Simulation summary

Task: estimate the r²SCAN result for Cs3CaV2O8 (C2/m).
Answer: magnetisation 0.043 T and spin polarisation at Fermi level -100 %

Q: What does r²SCAN give for Cr5Os (P4/mmm)?
A: The magnetisation is 0.26 T and the spin polarisation at Fermi level is 67 %.

Q: What does r²SCAN give for Hf2ZrFe9 (R-3m)?
A: The magnetisation is 1.25 T and the spin polarisation at Fermi level is -13 %.

Q: What does r²SCAN give for Ba2CuPoO6 (Fm-3m)?
A: The magnetisation is 0.090 T and the spin polarisation at Fermi level is -69 %.